Ir-Pd compound Ir₃Pd in I4/mmm
functional: r2SCAN
unit cell volume: 114.5 Å³
number of formula units Z: 2
volume per atom: 14.31 Å³

calcium nitride (Ca₃N₂) in P3̄m1
functional: HSE06
unit cell volume (5 atoms): 86.18 Å³

C6H16ClN in P31c
functional: CHGNet 0.3.0+D3(BJ) (machine-learned potential)
unit cell volume: 379.8 Å³
number of formula units Z: 2

CaSr₂SbCl₃ in P4/mmm
functional: PBEsol+D3
unit cell volume (7 atoms): 224.7 Å³
volume per atom: 32.10 Å³

GaZn₂O₂N in Cmc2₁
functional: r2SCAN
cell volume V (Z = 4): 280.8 Å³

In₂NSb in P3m1
functional: PET-OMAD-S (machine-learned potential)
remark: doubtful: it relaxed to a cell whose proportions differ from the given one's by over 8%
conventional cell volume (Z = 3): 264.6 Å³

indium gallium nitride (In₃GaN₄) in Pm
functional: PET-OMAD-S (machine-learned potential)
unit cell volume: 115.4 Å³
number of formula units Z: 1

cesium pentafluoroaluminate (Cs₂AlF₅) in P4/mmm
functional: HSE06
conventional cell volume: 169.7 Å³
number of atoms in the cell: 8
volume per atom: 21.22 Å³